DFT results

Crystal, Symmetry, Case, Functional, Remark, Result
Ta5FeRu4, P4/mmm, -, r2SCAN, -, tantalum 5d density of states at the Fermi energy per eV per tantalum atom 0.60; iron 3d density of states at the Fermi energy per eV per iron atom 0.47; ruthenium 4d density of states at the Fermi energy per eV per ruthenium atom 0.40
Ga2Ti2O7, P21/c, electrons, HSE06 + SOC, -, Seebeck coefficient at 600 K and a carrier concentration of 1e+18 cm⁻³ -786 μV K⁻¹; Seebeck coefficient at 600 K and a carrier concentration of 1e+19 cm⁻³ -588 μV K⁻¹; Seebeck coefficient at 600 K and a carrier concentration of 1e+20 cm⁻³ -390 μV K⁻¹; Seebeck coefficient at 600 K and a carrier concentration of 1e+21 cm⁻³ -192 μV K⁻¹
Zr12Co6Sn, Im-3, -, r2SCAN, -, magnetization 0.021 T; spin polarization at the Fermi level 4 %
Fr3ZnH5, I4/mcm, -, r2SCAN, -, Zn 3d PDOS per atom integrated over occupied states 10; centroid of the occupied Zn 3d PDOS (E_VBM = 0) -5.93 eV; H 1s PDOS per atom integrated over occupied states 1.6; centroid of the occupied H 1s PDOS (E_VBM = 0) -2.00 eV
"hexagonal GaN (0001)A contacted by TaB2 (0001), coincidence cell 2", -, -, r2SCAN+rVV10 with HSE06 band edges, this method failed a lab check: a barrier's change between two metals on one substrate, electron injection barrier 1.04 eV; hole injection barrier 2.16 eV
WMo5, Cmmm, -, r2SCAN, -, mean Bader basin volume V_Bader of W 16.8 Å³; mean Bader basin volume V_Bader of Mo 15.5 Å³
half-Heusler TiNiGe, F-43m, "temperature: 300, mass of: Ge, mass: 118.7", "Boltzmann equation in PET-MAD, on a structure that the potential relaxed and DFT didn't, with Ge's mass set to 118.7", -, "average lattice thermal conductivity at 300 K from the Boltzmann transport equation (machine-learned potential, mass of one element changed) 20.85 W m⁻¹ K⁻¹; largest principal value of the MLIP-BTE lattice thermal conductivity tensor at 300 K after mass substitution on one element 20.85 W m⁻¹ K⁻¹; Boltzmann-transport lattice thermal conductivity κl along the poorest-conducting direction at 300 K from a machine-learned force field after mass substitution on one element 20.85 W m⁻¹ K⁻¹; κ_lat anisotropy (max/min) at 300 K from the phonon BTE using an ML potential, with mass substitution on one element 1.00; mean lattice thermal conductivity κl at 300 K from Boltzmann transport using an ML potential, with all elements monoisotopic and one assigned a different mass 23.81 W m⁻¹ K⁻¹; mean relative phonon linewidth at 300 K (BTE, machine-learning potential, one element's mass changed) 0.42 %"
C8HF7N2, P32, -, r2SCAN+rVV10, -, C 2p PDOS per atom integrated over occupied states 2.3; centroid of the occupied C 2p PDOS (E_VBM = 0) -6.15 eV; H 1s PDOS per atom integrated over occupied states 0.4; centroid of the occupied H 1s PDOS (E_VBM = 0) -8.44 eV; N 2p PDOS per atom integrated over occupied states 3.3; centroid of the occupied N 2p PDOS (E_VBM = 0) -5.41 eV
monoclinic zirconia, P21/c, F–Cl complex (F_O–Cl_O), HSE06, the host may rearrange around Cl_O(+3), complex binding energy (isolated defects minus complex) for Cl_O^{3+} + F_O^{+} ⇌ (Cl_O–F_O)^{4+} -0.44 eV
SrPrIO6, P-31c, -, HSE06, 4f levels left out, theoretical lowest direct bandgap 4.47 eV; bandgap calculated with spin–orbit coupling (SOC) 4.47 eV; theoretical lowest direct bandgap including spin-orbit interaction 4.47 eV
BaSrZrSnO6, F-43m, -, r2SCAN, has imaginary modes, high-frequency relative permittivity 4.12; refr. index 2.03; optical anisotropy Δn 0.000; sub-gap reflectivity R 0.115; αe 17.2 Å³ per formula unit; highest infrared-active longitudinal optical mode frequency 741 1/cm
Hf5Re24, I-43m, -, r2SCAN, -, D(EF) with spin-orbit interaction 0.73 per eV per atom